First-principles data

With DFT (r2SCAN), we obtain for CaAg4F6 [P1] a bulk/shear modulus ratio of 7.60, a longitudinal elastic wave velocity (v_l) of 3.63 km s⁻¹, a transverse sound velocity of 1.21 km s⁻¹, an average sound speed v_avg of 1.38 km s⁻¹, a Debye temperature of 169 K and a minimum lattice contribution to the thermal conductivity of 0.57 W/(m·K). Calculations on Nb3CuAl3Si2 [P-62m] with DFT (r2SCAN) (remark: metallic, and in good metals electrons carry most of the heat) yield a bulk/shear modulus ratio of 2.06, a longitudinal elastic wave velocity (v_l) of 6.91 km s⁻¹, a transverse sound velocity of 3.75 km s⁻¹, an average sound speed v_avg of 4.19 km s⁻¹, a Debye temperature of 508 K and a minimum lattice contribution to the thermal conductivity of 1.3 W/(m·K). Calculations on TbMnSi [Pnma] with DFT (r2SCAN) (remark: metallic, and in good metals electrons carry most of the heat) yield a bulk/shear modulus ratio of 1.48, a longitudinal elastic wave velocity (v_l) of 4.80 km s⁻¹, a transverse sound velocity of 2.86 km s⁻¹, an average sound speed v_avg of 3.17 km s⁻¹, a Debye temperature of 352 K and a minimum lattice contribution to the thermal conductivity of 0.82 W/(m·K). Calculations on Sc2Ni3 [Cmce] with DFT (r2SCAN) (remark: metallic, and in good metals electrons carry most of the heat) yield a bulk/shear modulus ratio of 3.54, a longitudinal elastic wave velocity (v_l) of 5.49 km s⁻¹, a transverse sound velocity of 2.49 km s⁻¹, an average sound speed v_avg of 2.80 km s⁻¹, a Debye temperature of 339 K and a minimum lattice contribution to the thermal conductivity of 0.96 W/(m·K). Calculations on SrPtSb2 [P2_1/m] with r²SCAN+rVV10 (remark: metallic, and in good metals electrons carry most of the heat) yield a bulk/shear modulus ratio of 3.08, a longitudinal elastic wave velocity (v_l) of 3.53 km s⁻¹, a transverse sound velocity of 1.68 km s⁻¹, an average sound speed v_avg of 1.89 km s⁻¹, a Debye temperature of 189 K and a minimum lattice contribution to the thermal conductivity of 0.43 W/(m·K). With DFT (r2SCAN), we obtain for Ba2GeSi3O10 [P2_1] a bulk/shear modulus ratio of 1.65, a longitudinal elastic wave velocity (v_l) of 5.00 km s⁻¹, a transverse sound velocity of 2.89 km s⁻¹, an average sound speed v_avg of 3.21 km s⁻¹, a Debye temperature of 384 K and a minimum lattice contribution to the thermal conductivity of 0.97 W/(m·K). Calculations on Ba2Pt4AuGa3 [P-4m2] with DFT (r2SCAN) (remark: metallic, and in good metals electrons carry most of the heat) yield a bulk/shear modulus ratio of 6.25, a longitudinal elastic wave velocity (v_l) of 3.25 km s⁻¹, a transverse sound velocity of 1.18 km s⁻¹, an average sound speed v_avg of 1.34 km s⁻¹, a Debye temperature of 144 K and a minimum lattice contribution to the thermal conductivity of 0.41 W/(m·K). With r²SCAN+rVV10, we obtain for SrZn2Sb2 [P-3m1] a bulk/shear modulus ratio of 2.86, a longitudinal elastic wave velocity (v_l) of 3.58 km s⁻¹, a transverse sound velocity of 1.75 km s⁻¹, an average sound speed v_avg of 1.96 km s⁻¹, a Debye temperature of 195 K and a minimum lattice contribution to the thermal conductivity of 0.44 W/(m·K). With DFT (r2SCAN), we obtain for Sm3Cu3Sb4 [I-43d] a bulk/shear modulus ratio of 1.48, a longitudinal elastic wave velocity (v_l) of 4.30 km s⁻¹, a transverse sound velocity of 2.56 km s⁻¹, an average sound speed v_avg of 2.84 km s⁻¹, a Debye temperature of 299 K and a minimum lattice contribution to the thermal conductivity of 0.66 W/(m·K). Calculations on Sr4LaO(BO3)3 [Cm] with DFT (r2SCAN) yield a bulk/shear modulus ratio of 2.81, a longitudinal elastic wave velocity (v_l) of 5.60 km s⁻¹, a transverse sound velocity of 2.75 km s⁻¹, an average sound speed v_avg of 3.09 km s⁻¹, a Debye temperature of 376 K and a minimum lattice contribution to the thermal conductivity of 1.0 W/(m·K). With DFT (r2SCAN), we obtain for Sr6NiPd [P-31c] (remark: metallic, and in good metals electrons carry most of the heat) a bulk/shear modulus ratio of 1.73, a longitudinal elastic wave velocity (v_l) of 3.08 km s⁻¹, a transverse sound velocity of 1.76 km s⁻¹, an average sound speed v_avg of 1.96 km s⁻¹, a Debye temperature of 167 K and a minimum lattice contribution to the thermal conductivity of 0.30 W/(m·K). Calculations on CaRh4Ga2Si [R-3m] with DFT (r2SCAN) (remark: metallic, and in good metals electrons carry most of the heat) yield a bulk/shear modulus ratio of 2.05, a longitudinal elastic wave velocity (v_l) of 4.09 km s⁻¹, a transverse sound velocity of 2.23 km s⁻¹, an average sound speed v_avg of 2.48 km s⁻¹, a Debye temperature of 297 K and a minimum lattice contribution to the thermal conductivity of 0.77 W/(m·K). With DFT (r2SCAN), we obtain for SrBiCuS3 [Pnma] a bulk/shear modulus ratio of 1.80, a longitudinal elastic wave velocity (v_l) of 4.01 km s⁻¹, a transverse sound velocity of 2.26 km s⁻¹, an average sound speed v_avg of 2.52 km s⁻¹, a Debye temperature of 266 K and a minimum lattice contribution to the thermal conductivity of 0.60 W/(m·K). With DFT (r2SCAN), we obtain for Cu2ZnInS4 [I-42m] (remark: metallic, and in good metals electrons carry most of the heat) a bulk/shear modulus ratio of 2.94, a longitudinal elastic wave velocity (v_l) of 4.98 km s⁻¹, a transverse sound velocity of 2.41 km s⁻¹, an average sound speed v_avg of 2.71 km s⁻¹, a Debye temperature of 298 K and a minimum lattice contribution to the thermal conductivity of 0.74 W/(m·K). With r²SCAN+rVV10, we obtain for InCl [Cmcm] a bulk/shear modulus ratio of 2.33, a longitudinal elastic wave velocity (v_l) of 2.71 km s⁻¹, a transverse sound velocity of 1.41 km s⁻¹, an average sound speed v_avg of 1.58 km s⁻¹, a Debye temperature of 155 K and a minimum lattice contribution to the thermal conductivity of 0.33 W/(m·K). With DFT (r2SCAN), we obtain for YAgZn [P6_3/mmc] (remark: metallic, and in good metals electrons carry most of the heat) a bulk/shear modulus ratio of 3.39, a longitudinal elastic wave velocity (v_l) of 3.76 km s⁻¹, a transverse sound velocity of 1.73 km s⁻¹, an average sound speed v_avg of 1.95 km s⁻¹, a Debye temperature of 210 K and a minimum lattice contribution to the thermal conductivity of 0.53 W/(m·K).